r2SCAN+rVV10 run on AgHg2GaS4(010) surface (Pmn21, No. 31) finished: surface energy = 0.33 J/m2
anisotropic Eliashberg theory in r2SCAN run on Sc6S5 (C2/m, No. 12) finished: superconducting temperature by anisotropic Eliashberg theory in r2SCAN, with any correction for spin-orbit coupling = 0.2 K
r2SCAN+rVV10 run on C11H21O2P (P-1) finished: shear modulus = 5.2 GPa, Young's modulus = 13.4 GPa, Poisson ratio = 0.29, density = 1.24 g/cm³, hydrostatic bulk modulus = 10.0 GPa, universal anisotropy index = 1.3
mBEEF run on CdSiCl6 (R-3, No. 148) finished: mean electron mass = 0.56 m_e
r2SCAN+rVV10 run on amorphous Al22.2Y13.2Sr5.8O58.8 (remark: a learned potential made the glass) finished: Cahill-Pohl minimum thermal conductivity at 300 K = 1.0 W/(m K), Cahill-Pohl minimum thermal conductivity at high temperature = 1.2 W/(m K), longitudinal speed of sound = 5.90 km/s, transverse speed of sound = 3.19 km/s
r2SCAN with HSE06 band edges run on antifluorite Be2C, point defect Al_C (remark: further charges may be stable) finished: transition level above valence band (+3/+2) = 0.07 eV, transition level below conduction band (+3/+2) = 1.84 eV, transition level above valence band (+2/+1) = 0.49 eV, transition level below conduction band (+2/+1) = 1.42 eV, transition level above valence band (+1/0) = 0.97 eV, transition level below conduction band (+1/0) = 0.94 eV
PBEsol+DMFT run on MoVTe4 (P-6m2), -4.5% uniaxial strain along [1-100] finished: largest lasting moment of a d shell in the paramagnet = 0.779 μB, largest instantaneous moment of a d shell = 2.015 μB, mass enhancement of the quasiparticles = 1.700
HISS run on Al2Se3 (Cc, No. 9), -2% isotropic strain within the (001) plane finished: theoretical smallest direct gap = 3.496 eV, energy relative to the unstrained cell = 4.593 meV/atom, mean in-plane stress, positive in tension = -1.578 GPa; vs expt.: unstrained Al2Se3 (α, monoclinic, Cc): band gap = 3.1 eV
r2SCAN+U run on Mg4CoV3P16O48 (P1, No. 1) (remark: the magnetic order is undecided) finished: net moment = 0.08 μB/atom
r2SCAN+rVV10 run on KTiO2 (P41212) finished: net moment = 0.25 μB/atom
r²SCAN run on Tb2MnGa6 (Fm-3m, No. 225) finished: plasma frequency = 4.41 eV, rms Fermi velocity = 7.51 ×10⁵ m/s, resistivity times mean free path = 20.2 ×10⁻¹⁶ Ω m², spin polarisation of current = -18 %
r2SCAN shifted to the HSE06 gap run on InGa2N3 (Cmc21, No. 36) finished: theoretical onset above band gap = 0.02 eV, onset of direct absorption at 10 per μm = 3.23 eV, direct absorption at 589 nm = 0.00 per μm, efficiency of an ideal solar cell 0.5 μm thick by direct absorption = 18.5 %
r²SCAN run on CaCu4P2 (P42/mnm) finished: density of states within about 0.4 eV of the Fermi level = 0.180 states/eV per atom
r2SCAN+rVV10 run on HgCdSeS (R3m) finished: mean electron mass = 0.04 m_e
HSE run on K6O2S (P-31m) finished: volume = 30.8 Å³/atom
r2SCAN+rVV10 run on film of tetragonal MoO2(101) on orthorhombic Ta3N5(110) finished: shortest distance across = 1.99 Å, interface dipole = -0.68 eV